DFT results

compound, space group, case, method, remark, CBM effective mass [m_e]
Ba₄MgO₅, I4/m, -, BLYP, doubtful, 0.70
BeCdS₂, Pna2₁, -, r²SCAN, -, 0.31
Br₂Cl₃Np, Imm2, -, r2SCAN+rVV10, -, 12.00
Ca₂O₂Sb₂Se₃, C2/m, -, r²SCAN, -, 0.32
Fe₂MgO₉Sr₃, P3̄m1, "biaxial ε∥ = -3%, (0001) plane", LAK, -, 0.63
TlInS2, C2/c, -, r2SCAN+rVV10, -, 0.28
LiCaSb, P4/nmm, -, GGA-PBEsol, doubtful, 0.17
KRbSn2S3, R-3m, -, GGA-PBEsol, -, 0.24